DFT results

With r2SCAN, we obtain for ZrMo3N4 (Pm-3m) a total spin moment per formula unit of 0.61 μB.

With r2SCAN, we obtain for plumbic oxide (Pbca) a total spin moment per formula unit of 0.00 μB.